Task: estimate the r2SCAN+rVV10 result for Cl8 Pb1 Th1 in Cm, monoclinic.
Answer: net magnetic moment 0.0 μB/atom

Q: What does GGA-PBEsol give for Ti2GeSiO8 in C2?
A: The static dielectric constant is 5.

Q: What does vdW-DF-cx give for Li1 S2 Sm1 in P6$_3$mc, hexagonal?
A: The density is 4.37 g/cm³ and the energy above competing phases is 41 meV/atom.

Q: What does r2SCAN+rVV10 give for Ba3 Mn1 Se5 in P6$_3$/m, hexagonal?
A: The density is 5.65 g/cm³, the energy above competing phases is 38 meV/atom and the cohesive energy is 4.43 eV/atom.

Task: estimate the GGA-PBEsol result for Hf2TiN3 in P-3m1.
Answer: density of states within about 0.2 eV of the Fermi level 0.336 states/eV per atom, shear modulus (Hill average) 179.0 GPa, Young's modulus (Hill average) 444.1 GPa, elastic constant C11 511.1 GPa, elastic constant C12 146.6 GPa and elastic constant C13 194.4 GPa

Task: estimate the PBEsol+U result for the O4 Sn1 Ti1 (100) surface in I$\bar{4}$m2, tetragonal (7.8 Å thick film).
Answer: calculated smallest direct gap 2.929 eV

Task: estimate the r²SCAN result for KCdScTe3 in Cmcm.
Answer: formation energy -1.1 eV/atom

Task: estimate the a learned potential, harmonic, on a structure that the potential relaxed and DFT didn't result for Ba1 Cl4 Pb1 in P4/mmm, tetragonal.
Answer: lowest optical phonon at Γ (negative if imaginary) by a learned potential 14 cm⁻¹, highest phonon at Γ without the LO shift by a learned potential 210 cm⁻¹, lowest phonon among the waves that double the cell (negative if imaginary) by a learned potential 8 cm⁻¹, most imaginary phonon (negative, or 0 if there is none) by a learned potential 0 cm⁻¹, top of the phonon spectrum by a learned potential 222 cm⁻¹ and mean phonon frequency by a learned potential 118 cm⁻¹

Q: What does GGA-PBE give for Ca7 Ge1 in Fm$\bar{3}$m, cubic?
A: The net magnetic moment is 0.0 μB/atom.

Q: What does GGA-PBEsol give for F6 Na2 Th1 in P$\bar{6}$2m, hexagonal?
A: The volume is 13 Å³/atom.

Task: estimate the r2SCAN+rVV10 result for Mn2 P2 Sr1 in P$\bar{3}$m1, trigonal.
Answer: density 4.13 g/cm³ and cohesive energy 4.17 eV/atom

Q: What does LAK give for the (001) surface of galena (PbS) in Fm-3m (11.8 Å film) (remark: doubtful: it includes the strain energy of another functional's geometry)?
A: The surface energy is 0.1 J/m2.